Simulation summary

Nb$_2$Co$_2$GaSb (I$\bar{4}$2d)
functional: PET-OMat-S (machine-learned potential)
unit cell volume (24 atoms): 401.6 Å³

Ga$_2$Al$_3$As$_5$ (R3m)
functional: PBE
unit cell volume (hexagonal axes): 714.3 Å³
number of formula units Z: 3

MnFe$_3$Te$_4$ (P$\bar{4}$2m)
functional: r²SCAN
volume of the conventional unit cell (8 atoms): 214.2 Å³

Gd$_2$In (P6$_3$/mmc)
functional: PBEsol
unit-cell volume (Z = 2): 165.5 Å³

Sc3H2FBr3I3 (Cm)
functional: SevenNet-l3i5+D3(BJ) (machine-learned potential)
volume of the conventional unit cell (Z = 2): 528.0 Å³

AuAsO$_3$ (C2/m)
functional: PBEsol
cell volume (Z = 4): 257.4 Å³

NaBaI$_3$ (Cm)
functional: r²SCAN
unit cell volume (Z = 2): 446.0 Å³

Sc$_2$TiBiO$_6$ (R3)
functional: MACE-MPA-0 (machine-learned potential)
volume of the unit cell (hexagonal axes, 30 atoms): 382.3 Å³

YCuSTe (R$\bar{3}$m)
functional: LDA
cell volume (hexagonal axes, 24 atoms): 532.1 Å³
volume per atom: 22.17 Å³

Hg$_2$InSe$_3$I (C2/m)
functional: r2SCAN+rVV10
volume of the conventional unit cell: 803.3 Å³
number of formula units Z: 4
volume per atom: 28.69 Å³

Hf4CO (I41md)
functional: MACE-MPA-0 (machine-learned potential)
cell volume V: 380.4 Å³
number of atoms in the cell: 24

lead zinc tungstate (Fm$\bar{3}$m)
functional: r2SCAN+rVV10
volume of the conventional unit cell (40 atoms): 502.8 Å³
volume per atom: 12.57 Å³

PtNbSe4 (P2/m)
functional: rVV10
unit cell volume (6 atoms): 139.6 Å³
volume per atom: 23.27 Å³

In2Ga3AlN6 (Cm)
functional: GFN1-xTB (tight binding)
cell volume: 339.5 Å³
number of atoms in the cell: 24
volume per atom: 14.14 Å³

LiSn2 (P4/mmm)
functional: r²SCAN
unit cell volume (Z = 1): 69.09 Å³

InGa4As3Sb2 (Cm)
functional: PBE
unit cell volume: 556.0 Å³
number of atoms in the cell: 20
volume per atom: 27.80 Å³

HfTiIr$_4$Zn$_2$ (I4mm)
functional: r²SCAN
conventional cell volume: 474.3 Å³
number of formula units Z: 4

Ag2PbSiS2Se2 (Fmm2)
functional: r²SCAN
unit cell volume: 794.9 Å³
number of atoms in the cell: 32

LiAgF$_2$ (R$\bar{3}$m)
functional: r2SCAN+rVV10
unit cell volume (hexagonal axes): 139.1 Å³
number of formula units Z: 3

BaRu$_2$O$_6$ (P$\bar{3}$1m)
functional: r²SCAN
volume of the conventional unit cell (9 atoms): 134.5 Å³

GaAl$_3$P$_3$As (Pmm2)
functional: r²SCAN
unit cell volume: 168.4 Å³
number of formula units Z: 1
volume per atom: 21.04 Å³

AlGaB$_2$N$_4$ (Amm2)
functional: r²SCAN
cell volume V: 132.0 Å³
number of formula units Z: 2

PtZn$_2$Ge (P6$_3$/mmc)
functional: r²SCAN
cell volume V: 127.0 Å³
number of atoms in the cell: 8

Rb2BaMgBr6 (P21/c)
functional: r2SCAN+rVV10
cell volume V (20 atoms): 705.8 Å³
volume per atom: 35.29 Å³